Simulation summary

## AgRhO3 (space group Pmma)
DFT (r2SCAN) results
volume of the unit cell: 116.3 Å³
number of formula units Z: 2

## La4ScGaAl2O12 (space group R-3)
DFT (r2SCAN) results
conventional cell volume (hexagonal axes, Z = 3): 703.2 Å³
volume per atom: 11.72 Å³

## Cs2Ag2CrTe4 (space group C2/m)
SevenNet-0 (machine-learned potential) results
volume of the conventional unit cell (18 atoms): 603.3 Å³
volume per atom: 33.52 Å³

## Ag2OF (space group P2/m)
DFT (r2SCAN) results
volume of the unit cell: 113.6 Å³
number of formula units Z: 2